Simulation summary

compound; symmetry; case; theory; median free path (heat carriers) [nm]; median speed (heat carriers) [km/s]; median lifetime (heat carriers) [ps]
PbCl2-type ThS2; Pnma; at 600 K; r2SCAN; 8.3; 2.0; 4.2
PdAl; P213; at 300 K; r2SCAN; 58; 2.9; 16
MgNa2SiO4; Pc, no. 7; T/K = 300; r2SCAN; 47; 3.7; 11
Cr(SeO3)F; P-1; at 300 K; r²SCAN+U; 49; 3.1; 14